Simulation summary

compound & symmetry & method & remark & result \\
\hline
wurtzite ZnSe & P63mc & DFT (LDA) & - & conventional cell volume (Z = 2) 86.01 Å³ \\
Sc4Co3Cu & P4/mmm & r²SCAN+rVV10 & - & cell volume V (8 atoms) 126.0 Å³ \\
Yb4SiSe3 & Pmmm, #47 & DFT (r2SCAN) & - & volume of the conventional unit cell 197.8 Å³; number of formula units Z 1 \\
Pt6SnSb & P4/mmm, #123 & DFT (r2SCAN) & - & unit cell volume (8 atoms) 131.8 Å³ \\
Fe2CoNi & Pmmm & DFT (LDA) & doubtful & unit-cell volume (Z = 1) 40.11 Å³ \\
AuAgInSn3 & Pmm2, #25 & HISS & - & unit-cell volume 148.7 Å³; number of formula units Z 1 \\
Sb & P63/mmc & DFT (PBE) & - & volume of the unit cell (2 atoms) 54.94 Å³; volume per atom 27.47 Å³ \\
hafnium oxysulfide (HfOS) & P2_13, #198 & PET-OMat-S (machine-learned potential) & - & cell volume (Z = 4) 184.5 Å³ \\